Calculated properties

[r²SCAN+U] Ba2LuCrO6 [Fm-3m]: EFG Vzz (O) = 3.72 ×10²¹ V/m², O-site field-gradient asymmetry parameter = 0.64, modulus of the oxygen nuclear quadrupole coupling e²Qq/h = 2.30 MHz, highest-frequency O NQR line = 0.647 MHz
[r²SCAN] Na2AgNbSe4 [I-42m]: EFG Vzz (Na) = 0.61 ×10²¹ V/m², Na-site field-gradient asymmetry parameter = 1, modulus of the sodium nuclear quadrupole coupling e²Qq/h = 1.53 MHz, highest-frequency Na NQR line = 0.883 MHz, EFG Vzz (Ag) = -4.79 ×10²¹ V/m², Ag-site field-gradient asymmetry parameter = 0.00
[r²SCAN+rVV10] ordered Hf0.25Zr0.75Bi [Pmmn, #59]: EFG Vzz (Hf) = 10.9 ×10²¹ V/m², Hf-site field-gradient asymmetry parameter = 0.07, modulus of the hafnium nuclear quadrupole coupling e²Qq/h = 888 MHz, highest-frequency Hf NQR line = 190 MHz
[r²SCAN+rVV10] RbBaCuCl4 [P21/m]: EFG Vzz (Rb) = -1.23 ×10²¹ V/m², Rb-site field-gradient asymmetry parameter = 0.86, modulus of the rubidium nuclear quadrupole coupling e²Qq/h = 3.98 MHz, highest-frequency Rb NQR line = 2.23 MHz, EFG Vzz (Ba) = -6.94 ×10²¹ V/m², Ba-site field-gradient asymmetry parameter = 0.99
[r²SCAN] GdCuSnSe3 [Cmcm, #63]: EFG Vzz (Gd) = -2.44 ×10²¹ V/m², Gd-site field-gradient asymmetry parameter = 0.75, modulus of the gadolinium nuclear quadrupole coupling e²Qq/h = 74.8 MHz, highest-frequency Gd NQR line = 40.8 MHz, EFG Vzz (Cu) = 0.94 ×10²¹ V/m², Cu-site field-gradient asymmetry parameter = 0.10
[r²SCAN+U] Ti2VO4 [Fdd2, #43]: EFG Vzz (Ti) = 3.01 ×10²¹ V/m², Ti-site field-gradient asymmetry parameter = 0.89, modulus of the titanium nuclear quadrupole coupling e²Qq/h = 18.0 MHz, highest-frequency Ti NQR line = 3.53 MHz, EFG Vzz (V) = -1.23 ×10²¹ V/m², V-site field-gradient asymmetry parameter = 0.06
[r²SCAN] CaYNi2 [Amm2, #38]: EFG Vzz (Ca) = 0.96 ×10²¹ V/m², Ca-site field-gradient asymmetry parameter = 0.02, modulus of the calcium nuclear quadrupole coupling e²Qq/h = 0.943 MHz, highest-frequency Ca NQR line = 0.202 MHz, EFG Vzz (Y) = -5.06 ×10²¹ V/m², Y-site field-gradient asymmetry parameter = 0.50
[r²SCAN+rVV10] ZrF [R-3m, #166]: EFG Vzz (Zr) = 3.86 ×10²¹ V/m², Zr-site field-gradient asymmetry parameter = 0.00, modulus of the zirconium nuclear quadrupole coupling e²Qq/h = 16.4 MHz, highest-frequency Zr NQR line = 4.92 MHz, EFG Vzz (F) = -2.10 ×10²¹ V/m², F-site field-gradient asymmetry parameter = 0.00
[r²SCAN] LaMg2Ru [Pnma, #62]: EFG Vzz (La) = 19.6 ×10²¹ V/m², La-site field-gradient asymmetry parameter = 0.62, modulus of the lanthanum nuclear quadrupole coupling e²Qq/h = 97.8 MHz, highest-frequency La NQR line = 20.1 MHz, EFG Vzz (Mg) = 2.20 ×10²¹ V/m², Mg-site field-gradient asymmetry parameter = 0.71
[r²SCAN] Y12Co6Si [Im-3, #204]: EFG Vzz (Si) = 0.00 ×10²¹ V/m²
[r²SCAN+rVV10] PdSnS4 [C2/m, #12]: EFG Vzz (Sn) = 3.65 ×10²¹ V/m², Sn-site field-gradient asymmetry parameter = 0.95
[r²SCAN] ScFeC [C2/m, #12]: EFG Vzz (C) = 0.92 ×10²¹ V/m², C-site field-gradient asymmetry parameter = 0.10